[r²SCAN+rVV10] orthorhombic AgBiGeTe3 [Imm2]: plasmonic FOM (−Re ε/Im ε) at 633 nm = 0.35, fraction of incident sunlight absorbed by an opaque specimen = 29 %, visible light transmission (VLT) through a 10 nm film = 9 %, spectral width of the hyperbolic regime = 0.00 eV, avg. Im ε_inter for λ from 800 to 2500 nm = 47